Calculated properties

Compound, Symmetry, Theory, Remark, Result
W2Nb, "Cmcm, orthorhombic", PET-MAD-S 1.6 (machine-learned potential), -, cell volume V 199.8 Å³; number of atoms in the cell 12
W2IrPt, "Pmm2, orthorhombic", r2SCAN, -, cell volume V (Z = 1) 60.13 Å³; volume per atom 15.03 Å³
ordered MoP1.5As0.5, "Cm, monoclinic", PET-OMAD-S (machine-learned potential), -, cell volume V 179.1 Å³; number of atoms in the cell 12
AsS2, "P21, monoclinic", r2SCAN+rVV10, -, cell volume V (Z = 8) 544.8 Å³
PdGe2, "I4/mcm, tetragonal", PBEsol, -, cell volume V (Z = 4) 197.8 Å³
defect chalcopyrite CdIn2Te4, I-4, PBE+D4, -, cell volume V 490.2 Å³; number of atoms in the cell 14
IrRhGe4, "I41/amd, tetragonal", PBEsol, -, cell volume V (Z = 4) 408.2 Å³
Fe4RhGe, "P4/mmm, tetragonal", r2SCAN, -, cell volume V 74.28 Å³; number of atoms in the cell 6
Ba2PtHfO6, Fm-3m, r2SCAN, -, cell volume V 548.8 Å³; number of atoms in the cell 40
Hg3Bi, Fm-3m, PET-OMat-S (machine-learned potential), -, cell volume V (16 atoms) 441.2 Å³; volume per atom 27.58 Å³
Pb2(VO)3(SeO3)5, "Pnma, orthorhombic", HSE06, -, cell volume V (112 atoms) 1696 Å³
PtSi2, "Fm-3m, cubic", OFR2, -, cell volume V (12 atoms) 191.2 Å³
ScC2, "P6/mmm, hexagonal", HSE03, -, cell volume V (Z = 1) 24.72 Å³
TiReTc, "P4/mmm, tetragonal", r2SCAN, -, cell volume V (Z = 2) 88.38 Å³
Ru3AgCu4, P2/m, PET-OMat-S (machine-learned potential), -, cell volume V 107.6 Å³; number of atoms in the cell 8
La2Ir2Sn, "C2/c, monoclinic", r2SCAN+rVV10, -, cell volume V (Z = 4) 468.2 Å³; volume per atom 23.41 Å³
Mo5SSe4Te5, P3m1, r2SCAN+rVV10, -, cell volume V (15 atoms) 342.7 Å³; volume per atom 22.85 Å³
Nb6GaPt, Pm-3, PBEsol, -, cell volume V 134.6 Å³; number of formula units Z 1
CoPt6Cu5, "Immm, orthorhombic", PBEsol, -, cell volume V (24 atoms) 317.6 Å³
chalcopyrite CdSiP2, -, r2SCAN, -, cell volume V 339.8 Å³; number of formula units Z 4
AlFeB2O6, "R-3, rhombohedral", HISS, not the ground state, cell volume V (hexagonal axes) 249.7 Å³; number of formula units Z 3; volume per atom 8.325 Å³
Zr2Ti2Ag, "Cmmm, orthorhombic", PBEsol, -, cell volume V 376.8 Å³; number of atoms in the cell 20
CdAu2Al, "P4/mmm, tetragonal", r2SCAN, -, cell volume V (4 atoms) 69.55 Å³
ZrPbH3, "Cmcm, orthorhombic", PBE, -, cell volume V 261.2 Å³; number of atoms in the cell 20
Sn2Ge3C, Imm2, r2SCAN, -, cell volume V 265.9 Å³; number of atoms in the cell 12
wurtzite InSb, -, PBE, -, cell volume V (Z = 2) 146.0 Å³; volume per atom 36.49 Å³
InGaAlSb3, "Cc, monoclinic", MACE-MPA-0 (machine-learned potential), -, cell volume V (Z = 4) 761.9 Å³; volume per atom 31.74 Å³
A15 V3Ir, -, r2SCAN, -, cell volume V 107.6 Å³; number of atoms in the cell 8
Al2NP, P3m1, LDA, -, cell volume V (Z = 1) 58.33 Å³
LiLaMo2O8, "I-4, tetragonal", r2SCAN, -, cell volume V (24 atoms) 321.6 Å³
HfS2, "C2/m, monoclinic", rVV10, -, cell volume V 275.7 Å³; number of atoms in the cell 12
NdGaTe2, "R-3m, rhombohedral", r2SCAN, -, "cell volume V (hexagonal axes, 12 atoms) 397.2 Å³"